Ba₂ScO₃ in Immm, #71 / HISS / cell volume V (Z = 2): 218.7 Å³
TiMoSe4 in P-6m2 / GFN1-xTB (tight binding) (remark: doubtful: it relaxed to a cell whose proportions differ from the given one's by over 8%) / unit-cell volume (6 atoms): 119.0 Å³ / volume per atom: 19.83 Å³
V₅Si in Cmmm, #65 / PET-OMat-S (machine-learned potential) / volume of the unit cell (12 atoms): 158.3 Å³
SrSc₂HfO₆ in P4/mmm, #123 / DFT-PBE / unit cell volume: 127.9 Å³ / number of formula units Z: 1
Fr₂NiH₂F₂ in Fmmm, #69 / DFT-r2SCAN / volume of the conventional unit cell: 686.8 Å³ / number of atoms in the cell: 28 / volume per atom: 24.53 Å³
double perovskite Sr₂MgWO₆ in I4/m, #87 / DFT-PBE / volume of the unit cell (20 atoms): 256.6 Å³
Cs4AgBi in I41/amd / DFT-PBE / unit cell volume: 1572 Å³ / number of atoms in the cell: 24
CuMg₂InTe₄ in I4̄, #82 / r²SCAN+rVV10 / cell volume: 505.8 Å³ / number of atoms in the cell: 16 / volume per atom: 31.61 Å³
LiPt₂Be in Fm3̄m, #225 / DFT-r2SCAN / cell volume: 185.9 Å³ / number of atoms in the cell: 16
ZrW₂O₈ in P3̄m1, #164 / HSE06+D3 / volume of the unit cell (Z = 1): 185.2 Å³ / volume per atom: 16.84 Å³
Sc₇GeS₅ in Cmcm, #63 / DFT-r2SCAN / volume of the conventional unit cell: 964.6 Å³ / number of atoms in the cell: 52
CsYZnSe₃ in Cmcm, #63 / DFT-PBE / conventional cell volume: 750.0 Å³ / number of atoms in the cell: 24 / volume per atom: 31.25 Å³
Sr4Li3AgAs4 in Imm2 / PET-MAD-S 1.6 (machine-learned potential) / volume of the unit cell (24 atoms): 577.2 Å³
Th3C2As in P-3m1 / DFT-PBEsol / volume of the conventional unit cell (6 atoms): 126.9 Å³ / volume per atom: 21.15 Å³
Ca₂YbCu₂O₄Cl₂ in I4/mmm, #139 / r²SCAN+U / cell volume V: 317.7 Å³ / number of formula units Z: 2
CaMgAl4C4 in P-3m1 / DFT-r2SCAN / cell volume V (10 atoms): 121.7 Å³
CuAu-I-type Ga₂SbAs / DFT-PBEsol / conventional cell volume: 103.0 Å³ / number of formula units Z: 1 / volume per atom: 25.75 Å³
Al₄Co₄Ni₄CuAg₃ in Immm, #71 / MACE-MPA-0 (machine-learned potential) / conventional cell volume: 409.3 Å³ / number of formula units Z: 2 / volume per atom: 12.79 Å³
Mn5Fe in Cmmm / DFT-r2SCAN / conventional cell volume (Z = 2): 162.8 Å³
SrHg in Fd3̄m, #227 / DFT-r2SCAN / unit cell volume: 444.0 Å³ / number of atoms in the cell: 16 / volume per atom: 27.75 Å³
Al₅InAs₆ in P31m, #157 / RPBE / volume of the conventional unit cell: 299.8 Å³ / number of atoms in the cell: 12
KNaPH in P3m1, #156 / DFT-r2SCAN / conventional cell volume (Z = 1): 91.95 Å³
w-BN / DFT-HSE06 / unit cell volume (4 atoms): 23.32 Å³
Ba₃GeO in I4/mcm, #140 / DFT-HSE06 / volume of the unit cell (Z = 4): 618.4 Å³ / volume per atom: 30.92 Å³
BaO in P6₃/mmc, #194 / DFT-r2SCAN / cell volume V (32 atoms): 673.3 Å³
Cr5B3 in I4/mcm / DFT-r2SCAN / conventional cell volume (Z = 4): 288.3 Å³ / volume per atom: 9.010 Å³
Y₂MnNi₄Sb₃ in P4̄m2, #115 / DFT-r2SCAN / volume of the conventional unit cell: 182.0 Å³ / number of formula units Z: 1
alpha-CsPbBr₃ / DFT (LDA) / cell volume (5 atoms): 192.9 Å³ / volume per atom: 38.58 Å³
ordered Cs₀.₃₇₅Na₀.₆₂₅Te in Cm, #8 / PET-OMat-S+D3(BJ) (machine-learned potential) (remark: doubtful: the cells may differ in a second way, such as a distortion that only some of them made, so their differences needn't come from the stated change) / unit cell volume (32 atoms): 1173 Å³ / volume per atom: 36.67 Å³
Ni₄CdP₃ in Imm2, #44 / DFT-r2SCAN / cell volume V (Z = 2): 206.4 Å³
Li₄TiS₄ in I4̄2m, #121 / DFT-HSE06 / volume of the conventional unit cell (Z = 2): 368.3 Å³
ScBiO₂I₂ in P4mm, #99 / r²SCAN+rVV10 / conventional cell volume (6 atoms): 136.8 Å³